vdW-DF2 gives Sc2AuAl (P4/mmm) a volume of the conventional unit cell of 82.93 Å³ and a number of formula units Z of 1. r2SCAN+U gives Y$_{16}$TiMo$_{15}$O$_{48}$ (P$\bar{1}$) a volume of the conventional unit cell (80 atoms) of 986.4 Å³. DFT-LDA predicts that CaMgSeS (Amm2) has a volume of the conventional unit cell (Z = 4) of 360.4 Å³. GGA-PBEsol gives BiTaO4 (P2/c) a volume of the conventional unit cell (Z = 2) of 158.5 Å³. r²SCAN predicts that Hf$_3$SnO$_8$ (I$\bar{4}$2m) has a volume of the conventional unit cell of 269.2 Å³ and a number of formula units Z of 2. GGA-PBEsol gives CuIr$_3$ (Cmmm) a volume of the conventional unit cell (Z = 2) of 108.6 Å³. GGA-PBE predicts that Au (C2/m) has a volume of the conventional unit cell (2 atoms) of 36.24 Å³. r²SCAN gives Ag$_3$Ru$_4$Te$_8$Cl$_3$ (Pmn2$_1$) a volume of the conventional unit cell (36 atoms) of 810.7 Å³. r²SCAN predicts that Y$_2$ScAg (P4/mmm) has a volume of the conventional unit cell (4 atoms) of 106.4 Å³. HSE predicts that Ta$_2$Cu (Fmmm) has a volume of the conventional unit cell (Z = 4) of 193.6 Å³. HSE gives CdPb3Ta4O14 (R-3m) a volume of the conventional unit cell (hexagonal axes, 66 atoms) of 902.5 Å³. PBE+D3(BJ) predicts that PbSnP$_2$ (R3m) has a volume of the conventional unit cell (hexagonal axes) of 366.0 Å³, a number of formula units Z of 3 and a volume per atom of 30.50 Å³. r²SCAN gives Pd$_2$MnIn (Fm$\bar{3}$m) a volume of the conventional unit cell (Z = 4) of 259.2 Å³. r2SCAN+D3(BJ)-ATM predicts that CuIn (P6/mmm) has a volume of the conventional unit cell (6 atoms) of 108.6 Å³. GGA-PBEsol predicts that Cs$_2$PdSe$_2$ (Immm) has a volume of the conventional unit cell of 311.3 Å³ and a number of atoms in the cell of 10. r2SCANh predicts that AgCuHgZnBr$_6$ (C2) has a volume of the conventional unit cell (Z = 4) of 1146 Å³. r²SCAN gives ScAlIn$_2$O$_6$ (R3) a volume of the conventional unit cell (hexagonal axes, Z = 3) of 338.4 Å³. SevenNet-0 (machine-learned potential) gives strontium gallate (P2$_1$/m) a volume of the conventional unit cell of 176.2 Å³, a number of atoms in the cell of 14 and a volume per atom of 12.59 Å³. r²SCAN predicts that trilithium bismuthide (P6$_3$/mmc) has a volume of the conventional unit cell (8 atoms) of 168.5 Å³ and a volume per atom of 21.06 Å³. DFT-LDA gives bcc elemental sodium a volume of the conventional unit cell of 66.60 Å³ and a number of atoms in the cell of 2. GGA-PBEsol predicts that ThCr2Si2-type LaCo2Si2 (I4/mmm) has a volume of the conventional unit cell (Z = 2) of 155.6 Å³ and a volume per atom of 15.56 Å³. PET-OMat-S (machine-learned potential) gives Ca$_2$Au$_2$Pb (P4/mbm) (remark: doubtful: it relaxed to a cell whose proportions differ from the given one's by over 8%) a volume of the conventional unit cell of 255.5 Å³ and a number of atoms in the cell of 10. HSE predicts that BaCoIrCu (Cm) (remark: doubtful) has a volume of the conventional unit cell of 179.3 Å³ and a number of atoms in the cell of 8. DFT-LDA predicts that TaMoS2Se2 (P3m1) has a volume of the conventional unit cell of 112.5 Å³, a number of formula units Z of 1 and a volume per atom of 18.75 Å³.